Simulation summary

Cu2HgSnTe4 (I-42m); r2SCAN+rVV10; heat capacity at constant pressure at 300 K: 196.0 J/(mol K); specific heat at 300 K: 0.205 J/(g K)